Simulation summary

Calculations on triclinic ZnMo2O4 [P1] with r2SCAN+U shifted to the HSE06 gap yield a refractive index at long wavelengths of 2.27, an electronic permittivity of 5.17, a refractive index at 589 nm of 2.37, a birefringence at long wavelengths of 0.021, a birefringence at 589 nm of 0.030 and an onset of direct absorption at 1 per μm of 3.11 eV. With r2SCAN shifted to the HSE06 gap, we obtain for Li4Y3PuSe8 [R-3m] a refractive index at long wavelengths of 2.40, an electronic permittivity of 5.75, a refractive index at 589 nm of 2.57, a birefringence at long wavelengths of 0.131, a birefringence at 589 nm of 0.220 and an onset of direct absorption at 1 per μm of 2.34 eV. Calculations on triclinic RuMo2Te4 [P1] with r2SCAN+rVV10 shifted to the HSE06 gap yield a refractive index at long wavelengths of 4.65, an electronic permittivity of 21.6, a refractive index at 589 nm of 4.13, a birefringence at long wavelengths of 0.411, a birefringence at 589 nm of 0.394 and an onset of direct absorption at 1 per μm of 0.70 eV. With r2SCAN+U shifted to the HSE06 gap, we obtain for cubic TlHg2UCl6 [Fm-3m] a refractive index at long wavelengths of 1.92, an electronic permittivity of 3.68, a refractive index at 589 nm of 1.85, an onset of direct absorption at 1 per μm of 1.86 eV, a theoretical onset above band gap of 0.01 eV and an onset of direct absorption at 10 per μm of 3.40 eV. With r2SCAN shifted to the HSE06 gap, we obtain for tetragonal NaI3O8 [P-4] a refractive index at long wavelengths of 1.99, an electronic permittivity of 3.96, a refractive index at 589 nm of 2.05, a birefringence at long wavelengths of 0.172, a birefringence at 589 nm of 0.191 and a Abbe number of 23. Calculations on rhombohedral RaPH [R3m] with r2SCAN+rVV10 shifted to the HSE06 gap yield a refractive index at long wavelengths of 2.36, an electronic permittivity of 5.57, a refractive index at 589 nm of 2.81, a birefringence at long wavelengths of 0.113, a birefringence at 589 nm of 0.303 and an onset of direct absorption at 1 per μm of 2.00 eV. With r2SCAN+rVV10 shifted to the HSE06 gap, we obtain for tetragonal Cs2AuBr4 [P4/mmm] a refractive index at long wavelengths of 2.02, an electronic permittivity of 4.08, a refractive index at 589 nm of 1.61, a birefringence at long wavelengths of 0.529, a birefringence at 589 nm of 0.088 and an onset of direct absorption at 1 per μm of 1.45 eV. With r2SCAN shifted to the HSE06 gap, we obtain for tetragonal KNaSmNbO5 [P4/nmm] a refractive index at long wavelengths of 1.87, an electronic permittivity of 3.49, a refractive index at 589 nm of 1.90, a birefringence at long wavelengths of 0.013, a birefringence at 589 nm of 0.016 and a Abbe number of 38. Calculations on monoclinic Ti6O11(OH)2 (hydrogen hexatitanate) [C2/m] with r2SCAN shifted to the HSE06 gap yield a refractive index at long wavelengths of 2.08, an electronic permittivity of 4.32, a refractive index at 589 nm of 2.15, a birefringence at long wavelengths of 0.091, a birefringence at 589 nm of 0.096 and a Abbe number of 22. With r2SCAN+rVV10 shifted to the HSE06 gap, we obtain for Cs3TmY2S6 [C2/m] a refractive index at long wavelengths of 2.17, an electronic permittivity of 4.70, a refractive index at 589 nm of 2.26, a birefringence at long wavelengths of 0.047, a birefringence at 589 nm of 0.059 and a Abbe number of 16. Calculations on rhombohedral Na4Dy3ErSe8 [R-3m] with r2SCAN+rVV10 shifted to the HSE06 gap yield a refractive index at long wavelengths of 2.37, an electronic permittivity of 5.63, a refractive index at 589 nm of 2.53, a birefringence at long wavelengths of 0.133, a birefringence at 589 nm of 0.181 and an onset of direct absorption at 1 per μm of 3.57 eV. Calculations on cubic calcium hexafluorozirconate [Fm-3m] with r2SCAN shifted to the HSE06 gap yield a refractive index at long wavelengths of 1.37, an electronic permittivity of 1.89, a refractive index at 589 nm of 1.38, a Abbe number of 81, an onset of direct absorption at 1 per μm of 9.40 eV and a theoretical onset above band gap of 0.15 eV. Calculations on triclinic CsFe2SnBr8 [P1] with r2SCAN+U+rVV10 shifted to the HSE06 gap yield a refractive index at long wavelengths of 2.04, an electronic permittivity of 4.18, a refractive index at 589 nm of 2.24, a birefringence at long wavelengths of 0.011, a birefringence at 589 nm of 0.226 and an onset of direct absorption at 1 per μm of 1.93 eV. With r2SCAN shifted to the HSE06 gap + SOC, we obtain for tetragonal Tl2AgCuCl4 [I-42m] a refractive index at long wavelengths of 2.15, an electronic permittivity of 4.62, a refractive index at 589 nm of 2.25, a birefringence at long wavelengths of 0.122, a birefringence at 589 nm of 0.180 and an onset of direct absorption at 1 per μm of 2.47 eV. Calculations on monoclinic Cs6AtBr5 [C2/m] with r2SCAN+rVV10 shifted to the HSE06 gap yield a refractive index at long wavelengths of 1.65, an electronic permittivity of 2.74, a refractive index at 589 nm of 1.68, a birefringence at long wavelengths of 0.001, a birefringence at 589 nm of 0.001 and a Abbe number of 32. With r2SCAN shifted to the HSE06 gap, we obtain for cubic InAl3As4 [P-43m] a refractive index at long wavelengths of 2.94, an electronic permittivity of 8.65, a refractive index at 589 nm of 3.33, an onset of direct absorption at 1 per μm of 2.18 eV, a theoretical onset above band gap of 0.00 eV and an onset of direct absorption at 10 per μm of 3.04 eV. With r2SCAN+rVV10 shifted to the HSE06 gap, we obtain for orthorhombic CsAgSiAs2 [Cmme] a refractive index at long wavelengths of 2.84, an electronic permittivity of 8.06, a refractive index at 589 nm of 3.11, a birefringence at long wavelengths of 0.648, a birefringence at 589 nm of 0.784 and an onset of direct absorption at 1 per μm of 1.13 eV. With r2SCAN shifted to the HSE06 gap, we obtain for Rb2AgF6 [I4/mmm] a refractive index at long wavelengths of 1.70, an electronic permittivity of 2.90, a refractive index at 589 nm of 1.80, a birefringence at long wavelengths of 0.047, a birefringence at 589 nm of 0.118 and an onset of direct absorption at 1 per μm of 2.41 eV. Calculations on hexagonal LaHAt2 [P6_3/mmc] with r2SCAN shifted to the HSE06 gap + SOC yield a refractive index at long wavelengths of 2.43, an electronic permittivity of 5.91, a refractive index at 589 nm of 2.62, a birefringence at long wavelengths of 0.014, a birefringence at 589 nm of 0.012 and a Abbe number of 9.3. Calculations on orthorhombic Ca4NF5 [Immm] with r2SCAN shifted to the HSE06 gap yield a refractive index at long wavelengths of 1.68, an electronic permittivity of 2.82, a refractive index at 589 nm of 1.71, a birefringence at long wavelengths of 0.031, a birefringence at 589 nm of 0.040 and a Abbe number of 25. Calculations on monoclinic CdSbAt [P2_1/m] with r2SCAN+rVV10 shifted to the HSE06 gap yield a refractive index at long wavelengths of 2.87, an electronic permittivity of 8.24, a refractive index at 589 nm of 3.30, a birefringence at long wavelengths of 0.076, a birefringence at 589 nm of 0.275 and an onset of direct absorption at 1 per μm of 1.10 eV. With r2SCAN shifted to the HSE06 gap, we obtain for orthorhombic Rb2AuBrF8 [Immm] a refractive index at long wavelengths of 1.63, an electronic permittivity of 2.66, a refractive index at 589 nm of 1.65, a birefringence at long wavelengths of 0.281, a birefringence at 589 nm of 0.303 and a Abbe number of 40. With r2SCAN+rVV10 shifted to the HSE06 gap, we obtain for Cs3NdPm2Te6 [C2/m] a refractive index at long wavelengths of 2.48, an electronic permittivity of 6.15, a refractive index at 589 nm of 2.81, a birefringence at long wavelengths of 0.131, a birefringence at 589 nm of 0.258 and an onset of direct absorption at 1 per μm of 2.61 eV. Calculations on HoHO [F-43m] with r2SCAN shifted to the HSE06 gap (remark: 4f levels left out) yield a refractive index at long wavelengths of 2.04, an electronic permittivity of 4.15, a refractive index at 589 nm of 2.08, a Abbe number of 32, an onset of direct absorption at 1 per μm of 5.48 eV and a theoretical onset above band gap of 0.49 eV.